Simulation summary

DFT-r2SCAN gives Ba2 Cu1 Pt1 Sb2 (P6̄m2, No. 187) a unit-cell volume (6 atoms) of 177.9 Å³.
DFT-PBEsol gives Ga1 Sn1 (C2/m, No. 12) a unit cell volume of 90.94 Å³, a number of formula units Z of 2 and a volume per atom of 22.74 Å³.
r2SCAN+U gives Rb4VO3Br2 (Cmcm) a volume of the unit cell (40 atoms) of 1194 Å³ and a volume per atom of 29.85 Å³.
EAM (force field) predicts that Fe1 Pt1 (Pm3̄m, No. 221) (remark: not the ground state) has a unit cell volume (Z = 1) of 24.60 Å³.